r²SCAN predicts that NiAg2 [Immm] has a volume of the conventional unit cell (Z = 2) of 89.56 Å³ and a volume per atom of 14.93 Å³.
r²SCAN gives Th16As2O29 [I-42m] a volume of the conventional unit cell of 1503 Å³ and a number of formula units Z of 2.